tetragonal SrZn3In (I4mm); r2SCAN meta-GGA; energy above the ground-state hull: 71 meV per atom; cohesive energy: 2.01 eV per atom; DOS at the Fermi level: 0.43 per eV per atom; band value of the electronic specific heat coefficient: 5.00 mJ/(mol K²); D_calc: 6.01 g cm⁻³
ZrNbMoP3 (R3); PBEsol+DMFT; electronic specific heat coefficient: 2.562 mJ/(mol K²)
monoclinic Pt2PdIn (P21/m); r2SCAN meta-GGA; energy above the ground-state hull: 50 meV per atom; cohesive energy: 4.87 eV per atom; DOS at the Fermi level: 0.38 per eV per atom; band value of the electronic specific heat coefficient: 3.60 mJ/(mol K²); D_calc: 15.64 g cm⁻³; formation energy with SOC: -0.383 eV per atom
cubic Zn24Be7SiTe32 (P-43m), temperature: 300; PET-OMAD, anharmonic (SCPH), at 300 K, on a structure that the potential relaxed and DFT didn't; V(300 K) from SCPH with an ML potential: 26.94 Å³/atom; S_vib (300 K, SCPH, MLIP): 2432 J/(mol K)